Simulation summary

With DFT-PBEsol, we obtain for the (010) surface of Ba-Sr-Ca compound Ba4Sr3Ca2 (C2/m, #12) (6.7 Å film) a surface energy per unit area of 0.39 J m-2. With r²SCAN+rVV10, we obtain for the (021) surface of potassium indium telluride K2In2Te3 (C2/m, #12) a surface energy per unit area of 0.38 J m-2. Calculations on the (100) surface of scandium iron carbide ScFeC2 (P4/nmm, #129) (9.9 Å film) with DFT-r2SCAN yield a surface energy per unit area of 1.94 J m-2. Calculations on the (100) surface of barium yttrium fluoride BaY2F8 (C2/m, #12) with DFT-r2SCAN yield a surface energy per unit area of 0.56 J m-2. With r²SCAN+rVV10, we obtain for the (101) surface of Cs2TeSe3 (P21/c) a surface energy per unit area of 0.20 J m-2. With DFT-r2SCAN, we obtain for a CrSi2-type NbGe2(0001) slab a surface energy per unit area of 1.86 J m-2. Calculations on the (100) surface of hafnium molybdenum nitride HfMoN2 (P4/mmm, #123) with DFT-r2SCAN (remark: perhaps lowered by a distortion) yield a surface energy per unit area of 2.01 J m-2. With PET-OMat-S (machine-learned potential), we obtain for the (110) surface of zirconium aluminum nitride Zr3AlN (Cmcm, #63) (9.6 Å film) a surface energy per unit area of 1.80 J m-2. Calculations on a Gd2S3-type Y2O3(102) slab (top layer Y, then O, O, Y and 2 O) with DFT-r2SCAN yield a surface energy per unit area of 1.28 J m-2. As measured, Y2O3 (cubic, Ia-3) has a mean surface energy of 1.66 J/m² (surface enthalpy). Calculations on an At1 Cu1(311) slab (F-43m, #216) with r²SCAN+rVV10 yield a surface energy per unit area of 0.30 J m-2. Calculations on the (100) surface of BaCa(CO3)2 (P21/m) (ending in O over 2 O) with DFT-r2SCAN yield a surface energy per unit area of 0.43 J m-2. With DFT-r2SCAN, we obtain for an ordered Cu10Ge1.5Si1.5(10-11) slab (R3m, #160) a surface energy per unit area of 1.35 J m-2. With DFT-PBEsol, we obtain for the (110) surface of CdS (P42/mnm) (17.5 Å film) a surface energy per unit area of 1.15 J m-2. With DFT-r2SCAN, we obtain for the (10-17) surface of cadmium manganese tin oxide CdMn2SnO6 (R3, #146) (remark: may be polar) a surface energy per unit area of 1.02 J m-2. With DFT-r2SCAN, we obtain for an Al2 F11 H1 K2 Mg2 O1(010) slab (P2_12_12_1, #19) a surface energy per unit area of 0.54 J m-2. Calculations on the (10-1) surface of potassium sodium gallium telluride KNa3Ga4Te6 (C2/m, #12) with r²SCAN+rVV10 yield a surface energy per unit area of 0.37 J m-2. Calculations on the (0001) surface of KSnAs (P63mc) with DFT-r2SCAN (remark: may be polar) yield a surface energy per unit area of 0.42 J m-2. Calculations on a Bi1 Se4 Te1(11-1) slab (P2/m, #10) with r²SCAN+rVV10 yield a surface energy per unit area of 0.28 J m-2. Calculations on the (10-10) surface of Rh-Pd compound Rh2Pd7 (P-31m, #162) (12.3 Å film) with DFT-HSE06 (remark: doubtful: it includes the strain energy of another functional's geometry) yield a surface energy per unit area of 1.74 J m-2. With DFT-r2SCAN, we obtain for the (010) surface of sodium zinc antimonide NaZnSb (Pnma, #62) a surface energy per unit area of 0.45 J m-2. Calculations on the (100) surface of cesium copper gold chloride Cs2CuAuCl6 (I4/mmm, #139) (10.7 Å film) with MACE-MPA-0 (machine-learned potential) yield a surface energy per unit area of 0.10 J m-2. Calculations on the (121) surface of YMoFe11 (Imm2) with DFT-r2SCAN yield a surface energy per unit area of 2.28 J m-2. Calculations on the (11-20) surface of yttrium gallium telluride Y2GaTe (R-3m, #166) (10.1 Å film) with DFT-HSE06 (remark: doubtful: it includes the strain energy of another functional's geometry) yield a surface energy per unit area of 1.06 J m-2. Calculations on the (001) surface of Sc5CN4 (I4/m) with DFT-r2SCAN yield a surface energy per unit area of 1.41 J m-2.